Computed values

YH2 (space group Cmce) by DFT (PBE) → cell volume V 137.5 Å³, number of atoms in the cell 12
CuIr (space group P-6m2, hexagonal) by PET-OMAD-S (machine-learned potential) → cell volume V (Z = 1) 25.93 Å³, volume per atom 12.96 Å³
La4B6O15 (space group I-43d) by HSE06 hybrid DFT → cell volume V 1231 Å³, number of atoms in the cell 100, volume per atom 12.31 Å³
double perovskite Ca2LuSbO6 by r2SCAN meta-GGA → cell volume V (20 atoms) 255.8 Å³